Computed values

crystal	space group	system	method	result
LaCrTeO6	#163	neutral missing O atom (VO), O-rich conditions	r2SCAN+U	change in total magnetization 0.0 Bohr magnetons
ordered Hg0.25Zn0.75S	#186	-	HSE06	theoretical bandgap 2.45 eV